Calculated properties

Task: estimate the r2SCAN meta-GGA result for the (10-10) face of LaPd2Ga3 in P6/mmm (LaGa-terminated, with Pd beneath).
Answer: work function 3.21 eV

Q: What does r²SCAN+rVV10 give for Rb3NdTb2S6 in C2/m?
A: The electron mass (along b) is 0.50 m_e, the electron mass (along a) is 0.50 m_e and the electron mass (normal to the ab plane) is 0.69 m_e.

Q: What does r2SCAN meta-GGA give for YIrBi in P-62m?
A: The plasma frequency is 2.25 eV, the rms Fermi velocity is 2.76 ×10⁵ m/s, the resistivity times mean free path is 33.0 ×10⁻¹⁶ Ω m², the lowest plasma frequency is 1.67 eV, the highest plasma frequency is 3.09 eV and the resistivity times mean free path along best axis is 18.2 ×10⁻¹⁶ Ω m².

Q: What does r2SCAN meta-GGA give for CaBi2HfO6 in R3 (at 8 GPa)?
A: The median energy of the optical transitions is 6.912 eV.

Task: estimate the r2SCAN meta-GGA result for ordered Cd0.5Zn0.5S in I-42d.
Answer: isochoric specific heat at 298 K 0.378 J/(g K)

Task: estimate the r2SCAN meta-GGA result for ordered Hf0.25Ti0.75Pd3 in P4/mmm.
Answer: theoretical band gap with spin-orbit coupling 0.00 eV

Task: estimate the PET-OMAD-S (machine-learned potential) result for Rh5Cd in P4/mmm (+1.2% uniaxial strain parallel to [110]).
Answer: lowest optical phonon at the zone centre (negative if imaginary) 80.80 cm⁻¹

Task: estimate the r²SCAN+rVV10 result for LuAsSe in Pnma.
Answer: energy of formation -1.57 eV per atom

Task: estimate the PBEsol with spin–orbit coupling result for SrAu4Cd2 in I4/mmm.
Answer: highest phonon energy 24 meV

Q: What does r2SCAN meta-GGA give for Ba3LaInO6 in R-3c?
A: The electrons per atom (filled shells, In 5s) is 0.6, the band centre from the valence band top (filled shells, In 5s) is -4.27 eV, the electrons per atom (filled shells, In 5p) is 0.7, the band centre from the valence band top (filled shells, In 5p) is -2.26 eV, the electrons per atom (filled shells, O 2p) is 5.1 and the band centre from the valence band top (filled shells, O 2p) is -1.13 eV.

Q: What does r²SCAN+rVV10 give for Lu5In3 in P63/mcm?
A: The energy of formation is -0.45 eV per atom.

Task: estimate the HSE06 hybrid DFT result for interstitial tellurium in Ga2TeS2 in I41md (remark: further charges may be stable).
Answer: transition level above valence band (+2/0) 0.51 eV, transition level below conduction band (+2/0) 2.51 eV, transition level above valence band (0/-2) 2.80 eV and transition level below conduction band (0/-2) 0.22 eV

Q: What does r2SCAN meta-GGA give for Zr3NbRu4 in Pmmm?
A: The unscreened plasma energy of free electrons is 4.44 eV, the least unscreened plasma energy over polarisations is 3.52 eV, the lowest plasmon is 11.60 eV, the sunlight absorbed by an opaque piece is 43 %, the daylight through a 10 nm film is 18 % and the width of hyperbolic range is 0.00 eV.

Task: estimate the r²SCAN+rVV10 result for a-Si0.08C0.83N0.09 (density 2.709 g/cm³) (remark: a learned potential made the glass).
Answer: Young's modulus 354.117 GPa, mean coordination 3.302, mean bond length 1.532 Å, formation energy 0.439 eV/atom and pressure 4.358 GPa

Task: estimate the HSE06 hybrid DFT result for bismuth incorporated on the lead sublattice in macedonite (PTO) (remark: further charges may be stable).
Answer: transition level above valence band (+1/0) 2.63 eV and transition level below conduction band (+1/0) 0.49 eV

Task: estimate the r2SCAN meta-GGA result for CaNiGe in P4/nmm.
Answer: states at the Fermi level per eV per atom of its element (Ca 3d) 0.47, states at the Fermi level per eV per atom of its element (Ni 3d) 0.85, states at the Fermi level per eV per atom of its element (Ge 4s) 0.025 and states at the Fermi level per eV per atom of its element (Ge 4p) 0.58